{"formula": "C10H8N2O2S", "sg": "P-1, #2", "xc": "r²SCAN+rVV10", "principal component of the electric field gradient at the sulfur site [×10²¹ V/m²]": -19.8, "quadrupole asymmetry parameter for sulfur": 0.26, "S NQCC (absolute value) [MHz]": 33.1, "highest pure quadrupole resonance frequency of sulfur [MHz]": 16.8}
{"formula": "lithium orthoniobate (Li3NbO4)", "sg": "I-42m, #121", "xc": "DSH", "theoretical direct band gap [eV]": 9.061}
{"formula": "lithium hexafluoroniobate (LiNbF6)", "sg": "R-3, #148", "case": "holes", "xc": "HSE06 with spin–orbit coupling", "remark": "The holes are so heavy that they may hop rather than move in bands, which the calculation assumes", "Seebeck coefficient S at T = 600 K and doping concentration 1e+18 cm⁻³ [μV/K]": 920, "Seebeck coefficient S at T = 600 K and doping concentration 1e+19 cm⁻³ [μV/K]": 722, "Seebeck coefficient S at T = 600 K and doping concentration 1e+20 cm⁻³ [μV/K]": 524, "Seebeck coefficient S at T = 600 K and doping concentration 1e+21 cm⁻³ [μV/K]": 325}
{"formula": "BaIn2Te4", "sg": "Cccm, #66", "xc": "HSE06+D3", "volume per atom [A^3/atom]": 35}